Calculated properties

Sc5InN6 (space group C2/m, #12) | DFT-r2SCAN | volume of the conventional unit cell: 278.2 Å³ | number of formula units Z: 2
Ca4H5(NH)(NH2) (space group Cm, #8) | DFT-r2SCAN | volume of the conventional unit cell: 338.5 Å³ | number of atoms in the cell: 28